Calculated properties

orthorhombic SiSe2 in Ibam, F on Se's site by r2SCAN+rVV10 with HSE06 band edges -> zero phonon line (electron capture at charge +1) 1.48 eV
KTaO2 in P63/mmc by r2SCAN -> density 8.35 g/cm³, energy above competing phases 153 meV/atom, cohesive energy 5.92 eV/atom
trigonal TiMn2S6 in P-3m1 by rVV10 -> volume 18.6 Å³ per atom
orthorhombic CaTeO4 in Pbcn, holes in the valence band by HSE06 + spin-orbit coupling -> Seebeck coefficient at 900 K (doping 1e+18 per cm³) 852 μV/K, Seebeck coefficient at 900 K (doping 1e+19 per cm³) 653 μV/K, Seebeck coefficient at 900 K (doping 1e+20 per cm³) 455 μV/K, Seebeck coefficient at 900 K (doping 1e+21 per cm³) 260 μV/K
Eu2PBr in R-3m by r2SCAN+rVV10 -> plasma frequency 0.90 eV, rms Fermi velocity 1.58 ×10⁵ m/s, resistivity times mean free path 119 ×10⁻¹⁶ Ω m², lowest plasma frequency 0.76 eV, highest plasma frequency 0.97 eV, resistivity times mean free path along best axis 103 ×10⁻¹⁶ Ω m²
monoclinic Li2CuFeO4 in P2/m by r2SCAN+U -> volume 8.9 Å³ per atom
V2O3(SeO3)2 in P21/c, S on O's site, site 4e at 0.06 0.54 0.84 by HSE06 (remark: further charges may be stable) -> transition level above valence band (+4/+2) 1.64 eV, transition level below conduction band (+4/+2) 1.67 eV, transition level above valence band (+2/0) 1.78 eV, transition level below conduction band (+2/0) 1.53 eV
orthorhombic YNiGa2Al2 in Cmcm by r2SCAN -> states at the Fermi level per eV per atom of its element (Y 4d) 0.49, states at the Fermi level per eV per atom of its element (Ni 3d) 0.26, states at the Fermi level per eV per atom of its element (Ga 4s) 0.056, states at the Fermi level per eV per atom of its element (Ga 4p) 0.26, states at the Fermi level per eV per atom of its element (Al 3p) 0.17